Formula; Symmetry; Case; Theory; Remark; Result
chalcopyrite AGS; I-42d; antisite Ag on the Ga sublattice (Ag_Ga); HSE06; further charges may be stable; "acceptor ionization energy (−/0) 0.64 eV; (−/0) charge transition level below the CBM 1.61 eV; (2−/−) charge transition level above the VBM 1.20 eV; (2−/−) charge transition level below the CBM 1.05 eV"
orthorhombic B5 O12 Tm3; Pmna; substitutional N impurity at the O site (N_O), 4g (0.25, 0.34, 0.25); r2SCAN with HSE06 band edges; "further charges may be stable; 4f levels left out"; "acceptor ionization energy (−/0) 2.04 eV; (−/0) charge transition level below the CBM 5.13 eV"
anatase TiO2; I41/amd; interstitial Ru; HSE06; further charges may be stable; "(2+/3+) charge transition level above the VBM 2.49 eV; (2+/3+) charge transition level below the CBM 1.17 eV; (0/2+) charge transition level above the VBM 3.63 eV; (0/2+) charge transition level below the CBM 0.03 eV"
MgZn7O8; Cm; Al on Zn's site, site 2a at 0.58 0 0.67; DD-RSH-CAM; further charges may be stable; "(0/+) charge transition level above the VBM 4.33 eV; donor ionization energy (0/+) 0.04 eV"
baddeleyite-type hafnium dioxide; -; F–S defect pair (F_i–S_O); PBE0; S_O–F_i can rearrange into a lower defect; "(+/2+) charge transition level above the VBM 2.14 eV; (−/+) charge transition level above the VBM 3.12 eV"
pseudowollastonite (monocalcium silicate); C2/c; H interstitial (H_i); DD-RSH-CAM; -; "(−/+) charge transition level above the VBM 6.16 eV; (−/+) charge transition level below the CBM 2.77 eV"
trigonal CaBr2·6H2O; P321; vacant H site (Va_H), 6g (0.1, 0.42, 0.1); r2SCAN+rVV10 with HSE06 band edges; -; "(0/+) charge transition level above the VBM 0.97 eV; donor ionization energy (0/+) 4.40 eV; acceptor ionization energy (−/0) 1.08 eV; (−/0) charge transition level below the CBM 4.29 eV"
monoclinic ZrO2; P21/c; As on O's site, site 4e at 0.43 0.17 0.66; r2SCAN with HSE06 band edges; further charges may be stable; "(+/3+) charge transition level above the VBM 2.68 eV; (+/3+) charge transition level below the CBM 2.53 eV; (−/+) charge transition level above the VBM 3.42 eV; (−/+) charge transition level below the CBM 1.79 eV"
monoclinic As2 Be1; C2/c; substitutional S impurity at the As site (S_As), Wyck. 8f, x/a = 0.17, y/b = 0.06, z/c = 0.93; r2SCAN with HSE06 band edges; -; "(0/+) charge transition level above the VBM 0.41 eV; donor ionization energy (0/+) 0.60 eV"
α-magnesium pyrovanadate; -; substitutional N impurity at the O site (N_O), reduced coordinates (0.17, 0.13, 0.96), position 4e; HSE06; -; "acceptor ionization energy (−/0) 2.42 eV; (−/0) charge transition level below the CBM 2.36 eV"
HgBeSe2; Pna21; Ni on Hg's site; r2SCAN with HSE06 band edges; further charges may be stable; "(0/+) charge transition level above the VBM 0.09 eV; donor ionization energy (0/+) 1.83 eV; acceptor ionization energy (−/0) 1.51 eV; (−/0) charge transition level below the CBM 0.41 eV"
monoclinic Cu1 S1 Te1 Y1; P21/c; substitutional Mg impurity at the Cu site (Mg_Cu); HSE06; -; "(0/+) charge transition level above the VBM 1.13 eV; donor ionization energy (0/+) 0.00 eV"
15R-carborundum; R3m; antisite Si on the C sublattice (Si_C), 3a site at (0, 0, 0.05); HSE06; -; "(0/+) charge transition level above the VBM 0.37 eV; donor ionization energy (0/+) 2.49 eV"
a-In₀.₁₄₂₉Ga₀.₁₄₂₉Zn₀.₁₄₂₉O₀.₅₇₁₄; -; calcium-for-zinc substitution (Ca_Zn), site average; HSE06; "this method failed its lab check; a learned potential made the glass; the carrier often lies away from the defect"; "(0/+) charge transition level above the VBM 0.59 eV; donor ionization energy (0/+) 2.10 eV"
tetragonal Ba2YTaO6 (barium yttrium tantalate); I4/m; substitutional K impurity at the Ba site (K_Ba); DD-RSH-CAM; further charges may be stable; "(−/+) charge transition level above the VBM 1.40 eV; (−/+) charge transition level below the CBM 4.92 eV"
cubic As4 Se8 Si1; F-43m; substitutional F impurity at the Se site (F_Se), reduced coordinates (0.12, 0.12, 0.12), position 16e; HSE06; -; "(0/+) charge transition level above the VBM 1.03 eV; donor ionization energy (0/+) 0.00 eV"